Calculated properties

## SrCaSn [F-43m]
DFT (r2SCAN) results
volume of the unit cell: 472.6 Å³
number of formula units Z: 4

## Rb2TlSn3F9 [Amm2]
DFT (r2SCAN) results
unit cell volume: 658.2 Å³
number of atoms in the cell: 30

## TiPtCoCu [Pmmm]
MACE-MPA-0 (machine-learned potential) results
cell volume V: 53.08 Å³
number of atoms in the cell: 4

## Cu2B2Te3S [C2]
PET-OMat-S (machine-learned potential) results
volume of the conventional unit cell: 315.9 Å³
number of atoms in the cell: 16